First-principles data

Compound  Space group  Method  Result
Al2CO (aluminum monoxycarbide)  F-43m, #216  PBE+D3(BJ)  volume of the unit cell 735.8 Å³; number of formula units Z 16; volume per atom 11.50 Å³
Y4SbS2  Cmcm, #63  r2SCAN  volume of the conventional unit cell 694.4 Å³; number of atoms in the cell 28; volume per atom 24.80 Å³